DFT results

* Nb2MoRu4Ag (P4/mmm): PET-MAD-S 1.6 (machine-learned potential) formation energy -0.04 eV/atom
* ordered Ta0.5Nb0.5As0.5P0.5 (Imm2): DFT-HSE06 computed band gap 0.00 eV
* La4Y3AlO12 (P-1), +2.4% (100) biaxial strain: MS1 computed band gap 4.57 eV
* BaAg6Si2 (P4/mmm): DFT-r2SCAN unscreened plasma energy of free electrons 4.91 eV, plasmonic quality −ε1/ε2 at 633 nm 0.28, sunlight absorbed by an opaque piece 38 %, daylight through a 10 nm film 30 %, width of hyperbolic range 0.00 eV, mean interband ε2 from 800 to 2500 nm 30
* Na2SiO2(OH)2·4H2O (P-1), O vacancy, Wyckoff position 2i (0.38, 0.15, 0.16), at the chemical potential limit that most favours the defect: r2SCAN+rVV10 with HSE06 band edges (remark: further charges may be stable) formation energy with Fermi level at valence band top (charge +1) 0.98 eV, formation energy with Fermi level at valence band top (charge 0) 2.41 eV
* PtSc6O12 (R-3): DFT-r2SCAN log moment slope with log volume 0.10, hydrostatic bulk modulus 172 GPa
* IrAsO5 (C2/m): r2SCAN+rVV10 formation energy -0.88 eV/atom
* La4SnTe3 (P2/c): DFT-r2SCAN density 6.29 g/cm³, energy above competing phases 6 meV/atom, cohesive energy 4.89 eV/atom, states at Fermi level 0.49 per eV per atom
* beta-tungsten oxide (W10O29), (10-1) facet, O termination above O, O, O, WO2, O, W, O, WO, O, WO, O, W, O, WO2, O, O, O, O, O, O, WO2, O, O and W and, on the other side, O termination above O, WO2, O, O and WO2: DFT-r2SCAN mean surface energy 0.89 J/m², mean tensile surface stress averaged over directions 2.2 N/m
* V4O3F9 (P1): DFT-HSE06 computed band gap 2.22 eV
* AlMo4Se8 (F-43m): DFT-HSE06 computed band gap 0.90 eV
* Ca2GeSiN4 (I-4), Ca on Ge's site, in equilibrium with the phases into which the crystal would decompose: r2SCAN with HSE06 band edges formation energy with Fermi level in mid gap 3.31 eV
* Hf2ZrS (Cmcm): DFT-r2SCAN quadrupole coupling size (Zr) 47.2 MHz, highest NQR line (Zr) 14.1 MHz, field gradient Vzz (S) 1.73 ×10²¹ V/m², field gradient's asymmetry (S) 0.84, quadrupole coupling size (S) 2.91 MHz, highest NQR line (S) 1.62 MHz
* TlGeS2 (Pnma), substitutional N impurity at the S site, on the 8d position, fractional coordinates 0.16, 0.5, 0.65: r2SCAN+rVV10 with HSE06 band edges transition level above valence band (0/-1) 0.59 eV, transition level below conduction band (0/-1) 1.52 eV
* Sn2P2Se6 (tin selenohypodiphosphate) (P2_1/c): r2SCAN+rVV10 hole mass (at 20° from [101]) 0.53 m_e, hole mass (along b) 0.68 m_e, hole mass (at 15° from [10−1]) 2.8 m_e
* Gd3MnAlS7 (P6_3): r2SCAN and HSE06 (remark: signs depend on the cell's orientation) piezoelectric strain coefficient (d14) 0.2 pC/N, piezoelectric strain coefficient (d15) 0.6 pC/N, piezoelectric strain coefficient (d31) 4.9 pC/N, piezoelectric strain coefficient (d33) -17.6 pC/N
* C12H8CoCuN8O4 (C2/c): r2SCAN+rVV10 bulk over shear modulus 2.06, longitudinal sound speed 4.39 km/s, transverse sound speed 2.39 km/s, mean sound speed 2.66 km/s, Debye temperature 342 K, minimum lattice thermal conductivity 0.95 W/(m K)
* Mn5Ru3 (Pmmm), 99Ru Mössbauer effect: DFT-r2SCAN mean isomer shift against Ru metal -0.14 mm/s
* CdSnSbAs (I212121): HSE06 with spin–orbit coupling undoped conductivity over relaxation time (a, 300 K) 0.37 ×10¹⁸ per Ω m s, undoped conductivity over relaxation time (a, 600 K) 1.0 ×10¹⁸ per Ω m s, undoped conductivity over relaxation time (a, 900 K) 1.9 ×10¹⁸ per Ω m s, undoped conductivity over relaxation time (b, 300 K) 0.31 ×10¹⁸ per Ω m s, undoped conductivity over relaxation time (b, 600 K) 0.89 ×10¹⁸ per Ω m s, undoped conductivity over relaxation time (b, 900 K) 1.7 ×10¹⁸ per Ω m s
* VSe4 (P4/mcc): PBEsol+DMFT largest lasting moment of a d shell in the paramagnet 0.336 μB, largest instantaneous moment of a d shell 1.861 μB, mass enhancement of the quasiparticles 1.375
* CrRhO4 (P2_1/c): r2SCAN+U states at the Fermi level per eV per atom of its element (Cr 3d) 0.22, states at the Fermi level per eV per atom of its element (Rh 4d) 0.23, states at the Fermi level per eV per atom of its element (O 2p) 0.11
* PS3F (Pc), +2.4% (100) biaxial strain: revPBE0 computed smallest direct gap 4.221 eV
* MnIO2 (R-3m): r2SCAN+U permittivity at 633 nm (ε1) -1.7, permittivity at 633 nm (ε2) 1.8
* La2AgAu4Ge3 (P-4m2): DFT-r2SCAN mean Bader charge (La) 1.68 e, mean Bader charge (Ag) -0.07 e, mean Bader charge (Au) -0.85 e, mean Bader charge (Ge) 0.04 e
* LaPtGa2 (Cmcm): DFT-r2SCAN states at the Fermi level 0.68 per eV per atom
* GdYCBr2 (P3m1): r2SCAN+rVV10 Curie temperature 3.1 K, mean field temperature 8.0 K, Curie Weiss temperature 8.0 K, magnon bandwidth 1.0 meV
* CaFe3Si2 (P63/mmc): DFT-r2SCAN resistivity times mean free path along worst axis 84.7 ×10⁻¹⁶ Ω m², spin polarisation of current 43 %
* BaSrSiSe4 (P2_1/m): r2SCAN+rVV10 energy above hull 0.0 meV/atom, cohesive energy 4.51 eV/atom, density 4.67 g/cm³
* Cu2InO4 (R-3m): DFT-r2SCAN shear modulus 48 GPa, Young's modulus 131 GPa
* Ba2ZnIn3Sn4 (P-4m2): DFT-r2SCAN nearest neighbours (In–Sn) 2.84 Å, nearest neighbours (Zn–Sn) 2.92 Å, nearest neighbours (Ba–Zn) 3.76 Å
* P2Se (Cm): r2SCAN+rVV10 energy above hull 76 meV/atom, cohesive energy 3.24 eV/atom, density 3.12 g/cm³
* ordered Sc0.25Ga0.25Al0.5N (P3m1), -0.5% uniaxial strain parallel to [0001]: mBEEF energy relative to the unstrained cell 0.287 meV/atom, uniaxial stress, positive in tension -1.258 GPa